trigonal TaNbN2 (P-3m1, No. 164) (-0.75% isotropic strain within the (11-20) plane) was studied in DFT-r2SCAN, where its strain normal to the (11-20) plane equals 0.699 %.